Calculations on holes in BaSi2P2 (space group P42mc) with r2SCAN + SOC (remark: The undoped crystal's own electrons and holes change the coefficient by 10 μV/K or more up to 10¹⁸ per cm³ at 900 K, and the second set's often at heavier doping and lower temperature too. Those values hang on the gap, and on giving electrons and holes the same relaxation time. r2SCAN usually makes a gap too narrow. HSE06 gives these bands a gap of 1.33 eV) yield a thermopower S with 1e+18 carriers/cm³ at 900 K of 470 uV/K, a thermopower S with 1e+19 carriers/cm³ at 900 K of 315 uV/K, a thermopower S with 1e+20 carriers/cm³ at 900 K of 148 uV/K and a thermopower S with 1e+21 carriers/cm³ at 900 K of 77 uV/K.
Calculations on Sc5CuIn3 (space group P63/mcm, #193) with DFT-r2SCAN yield a worst-axis resistivity scaling figure of merit ρ_0 × λ of 44.5 ×10⁻¹⁶ Ω m².
Calculations on CaPdF6 (space group R-3) with GW (G0W0@r2SCAN) yield a calculated bandgap energy of 6.22 eV.
With r2SCAN+rVV10, we obtain for Pd2PtBi6 (space group P-31m, #162) a Pd–Bi nearest-neighbor distance of 2.75 Å and a Pt–Bi nearest-neighbor distance of 2.80 Å.
With r2SCAN+rVV10, we obtain for HAsO2 (space group Pna21, #33) a mean Bader charge on hydrogen atoms of 0.64 e, a mean Bader charge on arsenic atoms of 1.83 e and a mean Bader charge on oxygen atoms of -1.24 e.
With r2SCAN+rVV10, we obtain for Rh2GeS5 (space group C2, #5) an enthalpy of formation of -0.53 eV atom⁻¹.
Calculations on LiBaCuF6 (space group P312, #149) with DFT-r2SCAN yield a 5p orbital population per Ba atom (occupied states) of 5.9, a centre of gravity of the occupied Ba 5p states with respect to the top of the valence band of -8.82 eV, a 3d orbital population per Cu atom (occupied states) of 8.7, a centre of gravity of the occupied Cu 3d states with respect to the top of the valence band of -3.05 eV, a 2p orbital population per F atom (occupied states) of 5.7 and a centre of gravity of the occupied F 2p states with respect to the top of the valence band of -1.78 eV.
With DFT-PBEsol, we obtain for Au2Cu2SnSb (space group I4mm, #107) a min. optical phonon freq. at Γ (imag. as negative) of 26.61 1/cm.